silver bismuth telluride (AgBiTe<sub>2</sub>) (No. 166), temperature: 300 by scattering in proportion to the density of states in r2SCAN with spin-orbit coupling -> undoped Seebeck coefficient at 300 K (scattering rate proportional to the DOS) -56 μV/K
CaHgSn (P63mc), temperature: 300 by scattering in proportion to the density of states in r2SCAN with spin-orbit coupling -> undoped Seebeck coefficient at 300 K (scattering rate proportional to the DOS) 25 μV/K